rhombohedral Y2MgCu9 [#166] by DFT-r2SCAN → unscreened free-carrier plasma energy ħω_p 3.95 eV, lowest principal unscreened plasma frequency 3.79 eV, ħω of the lowest plasmon 10.59 eV, plasmonic FOM (−Re ε/Im ε) at 633 nm 0.67, total solar absorptance of an opaque surface 31 %, fraction of daylight transmitted by a 10-nm-thick film 31 %
wurtzstannite Cu2HgGeS4, copper vacancy (V_Cu), Δμ at the growth limit of lowest defect ΔHf by r2SCAN with HSE06 band edges → ΔEf(q = 0) with the Fermi energy at the VBM 0.80 eV, ΔEf(q = -1) with the Fermi energy at the VBM 0.85 eV
trigonal LiI [#164], +1% [1-100] uniaxial strain, lateral dimensions fixed by rev-vdW-DF2 → lowest optical phonon frequency at Γ (imaginary shown as negative) 47.13 cm⁻¹
orthorhombic BaLuAgSe2S [#63] by DFT-HSE06 → calculated energy gap 2.15 eV
monoclinic SmS2 [#14], temperature: 300 by Boltzmann equation in PET-OMat, on a structure that the potential relaxed and DFT didn't → MLIP-BTE ⟨κ_lat⟩ at 300 K 2.69 W/mK, largest eigenvalue of the κl tensor at 300 K (MLIP + BTE) 2.95 W/mK, phonon thermal conductivity κph in the direction where it is lowest, from the Boltzmann equation with an ML potential at 300 K 2.34 W/mK, MLIP-based Boltzmann-transport lattice thermal conductivity anisotropy (highest/lowest direction) at 300 K 1.26, orientation-averaged phonon thermal conductivity at 300 K excluding phonon-isotope scattering (BTE with MLIP force constants) 2.73 W/mK, avg. phonon linewidth/frequency (300 K, BTE, ML potential) 1.98 %
orthorhombic Ca2ThS4 [#65] by DFT-r2SCAN (remark: without LO-TO splitting) → maximum zone-center phonon frequency (no LO-TO splitting) 287 cm⁻¹
orthorhombic Fr2AgBiBr3Cl3 [#42] by DFT-r2SCAN → electron effective mass m* 0.34 mₑ
half-Heusler TaIrSn by DFT-r2SCAN → E_above_hull 0.0 meV atom⁻¹, cohesive energy 6.73 eV/atom, crystal density 13.75 g/cc, formation energy with SOC -0.625 eV/atom